| Formula | Space group | Theory | Result |
|---|---|---|---|
| calcium tungsten titanium oxide Ca$_{2}$WTiO$_{6}$ | #12 | r2SCAN+rVV10 | volume of the conventional unit cell (20 atoms) 230.1 Å³; volume per atom 11.51 Å³ |
| zirconium molybdenum selenide ZrMoSe$_{8}$ | #89 | GGA-PBE | cell volume 233.1 Å³; number of formula units Z 1 |
| cobalt aluminide | #8 | GGA-PBEsol | conventional cell volume (Z = 6) 141.6 Å³ |
| CaSrBa$_{2}$P$_{2}$O | #71 | HSE06 | unit-cell volume 379.0 Å³; number of atoms in the cell 14 |
| GdKOSe | #160 | GGA-PBE | volume of the unit cell (hexagonal axes) 274.3 Å³; number of formula units Z 3 |
| intermetallic Co$_{5}$Pd | #164 | GGA-PBEsol | unit cell volume 134.6 Å³; number of formula units Z 2 |
| magnesium tungsten oxide | #63 | GGA-PBEsol | unit cell volume 318.1 Å³; number of formula units Z 4 |
| Cd2Mg3S2Te3 | R3m | PET-OMAD-S+D3(BJ) (machine-learned potential) | volume of the conventional unit cell (hexagonal axes, 30 atoms) 850.9 Å³; volume per atom 28.36 Å³ |